Calculated properties

| crystal | space group | functional | unit cell volume [Å³] | number of atoms in the cell |
|---|---|---|---|---|
| NbRu5Si4 | P4/mmm | rMS-RPBEl | 130.2 | 10 |